Simulation summary

PET-OMAD-S (machine-learned potential) run on SnPb5Si2 in I-4 finished: bulk modulus K = 37 GPa
r²SCAN run on Be2Ge in Fm-3m finished: bulk modulus K = 97 GPa